According to HSE06, Hf2TiZr6Ag3 (Cmmm) has a conventional cell volume (24 atoms) of 506.9 Å³.